Simulation summary

crystal; space group; system; functional; remark; result
LaFe3Ge2; P63/mmc; -; r2SCAN; -; "elastic constant (C11) 186 GPa; elastic constant (C12) 98.0 GPa; elastic constant (C13) 53.8 GPa; elastic constant (C33) 156 GPa; elastic constant (C44) 68.0 GPa"
BaCeO2I; Cmcm; -; r²SCAN+U; -; mean electron mass 0.97 m_e
HfAu2MgS4; No. 15; -; HSEsol; -; energy of formation -1.0 eV/atom
GaNi2Y2; No. 71; -; r2SCAN; -; "shear modulus 36.2 GPa; Young's modulus 96.7 GPa; Poisson ratio 0.34; density 6.60 g/cm³; hydrostatic bulk modulus 98.2 GPa; universal anisotropy index 0.68"
Al4Pd2YCa; No. 38; -; r2SCAN; -; bulk modulus 78 GPa
VHfBr6; No. 162; neutral Hf self-interstitial, supercell size: 24 atoms; PBEsol+SOC; doubtful: the moment doesn't fit the electron count, so bands are partly filled on this k-mesh; "net spin moment of the cell 9.363 μB; largest spin moment on one atom 2.367 μB; largest orbital moment on one atom, in size 0.128 μB"
Ni2CaP2 (0 0 1) surface; No. 139; P-terminated, with 2 Ni beneath; r2SCAN; -; work function 5.2 eV
Al0.35Zn0.34In0.31Ox glass; -; -; r²SCAN with HSE06's shift; a learned potential made the glass; refractive index at 633 nm 1.903
Cs2P; No. 2; -; r²SCAN+rVV10; -; "magnetisation 0.043 T; spin polarisation at Fermi level -28 %"
Co2B2O3Se3; No. 2; -; r²SCAN+rVV10; -; net moment 0.0 μB/atom
Ga2Fe3Mn3 (1 1 2) surface; No. 47; -; r2SCAN; -; "adsorption energy of COOH by r2SCAN -1.53 eV; adsorption energy of HCOO by r2SCAN -2.27 eV; adsorption energy of COOH less that of HCOO by r2SCAN 0.736 eV"
Na3BS3; No. 15; -; r2SCAN; -; "density 2.04 g/cm³; energy above competing phases -64 meV/atom; cohesive energy 3.74 eV/atom"
Sc6Sb3As2Te; No. 12; -; r2SCAN; -; "colour CIELAB (L*) 69; colour CIELAB (a*) 2; colour CIELAB (b*) -4; colour CIELAB (C*) 5"
Y3SiTe6; No. 12; -; r²SCAN+D4; -; volume 35 Å³/atom
Zn4Au2Mg; No. 166; -; r2SCAN; -; states at Fermi level with spin-orbit coupling 0.26 per eV per atom
zincblende MgS; -; substitutional Cu on the Mg site, at the chemical potential limit most favorable to the defect; r²SCAN with HSE06 band edges; -; "formation energy with Fermi level at valence band top (charge +1) 0.26 eV; formation energy with Fermi level at valence band top (charge 0) 0.95 eV; formation energy with Fermi level at valence band top (charge -1) 3.05 eV"